Computed values

When SrCoGe2 (R-3m) is calculated with GGA-PBEsol, the total spin moment is 0.38 μB per formula unit. When La4Cu6MnS10 (No. 2) is calculated with MS2, the net magnetic moment per f.u. is 5.00 Bohr magnetons. When BaCoS2 (No. 11) is calculated with r²SCAN+rVV10, the total magnetic moment is 0.00 μB per formula unit. We ran PBE+U on KNa3Cr2F12 (No. 115) (remark: another spin order may be lower) and found that its net magnetic moment is 4.00 μB/formula unit. We ran r2SCAN meta-GGA on Ti3Ni4P4 (No. 6) and found that its total magnetic moment is 0.00 μB/formula unit. When GeB2O5 (No. 20) is calculated with GGA-PBE, the magnetic moment is 0.00 μB per formula unit. When La4Mn3O12 (No. 64) is calculated with r2SCAN meta-GGA (remark: the magnetic order is undecided), the magnetic moment is 3.00 μB/formula unit. When orthorhombic La2CoO4 (No. 64) is calculated with r²SCAN+U, the magnetic moment is 0.00 μB per formula unit. When Ba7Sr8MnO16 (No. 12) is calculated with r²SCAN0 (remark: the magnetic order is undecided), the total spin moment per formula unit is 0.00 μB. We ran r2SCAN meta-GGA on Fe2NiIr (No. 123) (remark: the magnetic order is undecided) and found that its magnetic moment is 7.85 μB per formula unit. When La3Ni (No. 62) is calculated with revPBE+D3, the total magnetic moment per formula unit is 0.00 μB. We ran vdW-DF-cx on SrCo3Ga2 (No. 191) and found that its magnetic moment per formula unit is 1.74 μB. When HfAuCoZn (No. 216) is calculated with HSE06 hybrid DFT (remark: not the ground state), the magnetic moment is 1.86 μB per formula unit. We ran GGA-PBE on LaTiO3 (No. 167) and found that its total magnetic moment is 0.18 μB/formula unit. When MnFe3 (No. 166) is calculated with DFT-LDA (remark: another spin order may be lower), the total spin moment per formula unit is 6.95 μB. When La3Au8Al3 (No. 71) is calculated with r2SCAN meta-GGA, the net magnetic moment is 0.00 μB per formula unit. When Pt2NiGa (No. 123) is calculated with r²SCAN+SOC, the magnetic moment is 0.81 μB per formula unit. When BaEuPBr (R3m) is calculated with r²SCAN+rVV10, the total spin moment is 7.0 μB per formula unit. When KSCN (No. 31) is calculated with r2SCAN meta-GGA, the net moment is 0.00 μB/formula unit. We ran r2SCAN meta-GGA on ZrNbAl (No. 194) and found that its total spin moment is 0.00 μB/formula unit. When Ba2CuO4 (I4/mmm) is calculated with r2SCAN meta-GGA, the net moment per formula unit is 0.00 μB. When FeVO3 (No. 148) is calculated with r²SCANh, the magnetic moment is 3.0 μB per formula unit. When TaMoCo4ZnGa (No. 123) is calculated with r2SCAN meta-GGA, the total spin moment is 4.0 μB/formula unit. When Zn2TaN3 (No. 166) is calculated with HSE06 hybrid DFT, the total spin moment per formula unit is 0.00 μB.